Calculated properties

formula	symmetry	system	theory	remark	result
ordered W₀.₅Mo₀.₅SeS	No. 187	Cr_{W}	r2SCAN+rVV10 with HSE06 band edges	-	unpaired electrons (charge 0) 0.00; unpaired electrons (charge -1) 1
Hf-Zr-Si-O glass (cation ratio Hf:Zr:Si = 50:31:19)	-	-	r2SCAN+rVV10	a learned potential made the glass	Cahill-Pohl minimum thermal conductivity at 300 K 0.99 W/(m K); Cahill-Pohl minimum thermal conductivity at high temperature 1.1 W/(m K); longitudinal speed of sound 5.22 km/s; transverse speed of sound 2.78 km/s
ordered Sr₀.₅Ca₀.₅O	No. 141	mobile holes (h⁺)	r2SCAN with spin–orbit coupling	-	Seebeck coefficient at 900 K (doping 1e+18 per cm³) 895 μV/K; Seebeck coefficient at 900 K (doping 1e+19 per cm³) 697 μV/K; Seebeck coefficient at 900 K (doping 1e+20 per cm³) 499 μV/K; Seebeck coefficient at 900 K (doping 1e+21 per cm³) 303 μV/K
In3GaSe2S2	R3m	+2% biaxial strain in the (0001) plane	rVV10	-	lowest optical phonon at the zone centre (negative if imaginary) 21.60 cm⁻¹
CrFePd₄	No. 123	-	r²SCAN	-	elastic constant (C11) 266 GPa; elastic constant (C12) 88.0 GPa; elastic constant (C13) 141 GPa; elastic constant (C33) 231 GPa; elastic constant (C44) 90.7 GPa; elastic constant (C66) 39.5 GPa
fluorite-type strontium chloride	-	mobile holes (h⁺)	r2SCAN with spin–orbit coupling	-	Seebeck coefficient at 600 K (doping 1e+18 per cm³) 761 μV/K; Seebeck coefficient at 600 K (doping 1e+19 per cm³) 563 μV/K; Seebeck coefficient at 600 K (doping 1e+20 per cm³) 366 μV/K; Seebeck coefficient at 600 K (doping 1e+21 per cm³) 179 μV/K
Y₃Mg₃PdGa₂ (112̄0) surface	No. 189	top layer a half-occupied layer of Mg, then 2 Mg and, on the other side, top layer a half-occupied layer of Mg, then 2 Y	r²SCAN	-	mean surface energy 1.25 J/m²; mean tensile surface stress averaged over directions 1.0 N/m
Y₅O₄F₇	No. 5	-	r2SCAN with spin–orbit coupling	-	r2SCAN gap with the coupling 5.97 eV